Computed values

K1 Mg1 S3 Y1 (P2_1/m) was studied in r2SCAN+rVV10, where its nearest-neighbour Mg–S distance equals 2.37 Å, its nearest-neighbour Y–S distance equals 2.68 Å and its nearest-neighbour K–S distance equals 3.19 Å.
Ir2 N1 Ta4 (Fd-3m) was studied in r2SCAN, where its nearest-neighbour Ta–N distance equals 2.22 Å and its nearest-neighbour Ta–Ir distance equals 2.63 Å.
Cs4 Ni3 O6 (P-1) was studied in r2SCAN+U, where its nearest-neighbour Ni–O distance equals 1.79 Å and its nearest-neighbour Cs–O distance equals 2.90 Å.
Within r2SCAN, Sc3Ag2Al7 (R-3m) is found to have a dNN(Al–Al) of 2.63 Å, a nearest-neighbour Ag–Al distance of 2.66 Å, a nearest-neighbour Sc–Al distance of 3.08 Å and a nearest-neighbour Sc–Ag distance of 3.10 Å.
Al2 Au3 Hf2 Ni1 (P3m1) was studied in r2SCAN, where its nearest-neighbour Ni–Al distance equals 2.53 Å, its nearest-neighbour Au–Al distance equals 2.63 Å, its nearest-neighbour Hf–Ni distance equals 2.68 Å and its nearest-neighbour Hf–Au distance equals 2.71 Å.
ScHf5N4 (C2/m) was studied in r2SCAN, where its nearest-neighbour Hf–N distance equals 2.20 Å and its nearest-neighbour Sc–N distance equals 2.21 Å.
Within r2SCAN, C1 Co2 Fe1 Zn1 (C2/m) is found to have a nearest-neighbour Co–C distance of 1.89 Å, a nearest-neighbour Fe–C distance of 1.90 Å and a nearest-neighbour Co–Zn distance of 2.62 Å.
Within r2SCAN+rVV10, Cl8 Na1 Pu3 (R-3m) is found to have a nearest-neighbour Pu–Cl distance of 2.93 Å and a nearest-neighbour Na–Cl distance of 2.94 Å.